DFT results

Formula	Theory	Calculated band gap of Ge [eV]
Ge/Ge0.875Sn0.125 on Ge(001)	HSE06 + SOC	0.716